| compound | space group | functional | result |
|---|---|---|---|
| Na₃PdH₅ | P4/mbm | DFT-r2SCAN | unit-cell volume 218.5 Å³; number of formula units Z 2 |
| Sn₃O₄ | P2₁/c | rev-vdW-DF2 | unit-cell volume (Z = 2) 235.0 Å³ |
| BaMgPtO₃ | C2/m | DFT-PBEsol | unit-cell volume (Z = 4) 348.3 Å³ |
| Ca5Cu | P4/mmm | DFT-PBEsol | unit-cell volume 200.7 Å³; number of atoms in the cell 6 |
| Sc₃TiFe₂Si₄ | Cm | DFT-r2SCAN | unit-cell volume (20 atoms) 316.0 Å³; volume per atom 15.80 Å³ |
| CBr₂Te₄ | Pna2₁ | r²SCAN+rVV10 | unit-cell volume 905.7 Å³; number of formula units Z 4; volume per atom 32.35 Å³ |
| HfS3 | P21/m | r²SCAN+rVV10 | unit-cell volume 163.5 Å³; number of atoms in the cell 8; volume per atom 20.44 Å³ |
| CdZn₃S₄ | P4̄3m | DFT-PBEsol | unit-cell volume 164.5 Å³; number of atoms in the cell 8 |
| GeHf₃O₈ | P4̄m2 | MACE-MPA-0+D3(BJ) (machine-learned potential) | unit-cell volume 334.8 Å³; number of formula units Z 1; volume per atom 27.90 Å³ |
| LiAuSb | P4̄3m | DFT (LDA) | unit-cell volume 251.1 Å³; number of atoms in the cell 12 |
| Co₈O₉ | Cm | r²SCAN+U | unit-cell volume 422.3 Å³; number of atoms in the cell 34 |
| BaCuAs | I4₁md | PET-OMat-S+D3(BJ) (machine-learned potential) | unit-cell volume 292.1 Å³; number of formula units Z 4 |
| Heusler TiCu₂Al | - | PET-OMat-S (machine-learned potential) | unit-cell volume 218.0 Å³; number of formula units Z 4 |
| LiAg₃TiSeS₃ | R3m | SevenNet-0+D3(BJ) (machine-learned potential) | unit-cell volume (hexagonal axes, 27 atoms) 626.7 Å³; volume per atom 23.21 Å³ |
| Ba₂ZrPbO₆ | P4/mmm | SevenNet-l3i5+D3(BJ) (machine-learned potential) | unit-cell volume (Z = 1) 156.3 Å³ |
| Sc₅InAlN₇ | R3m | DFT-r2SCAN | unit-cell volume (hexagonal axes, 42 atoms) 466.9 Å³ |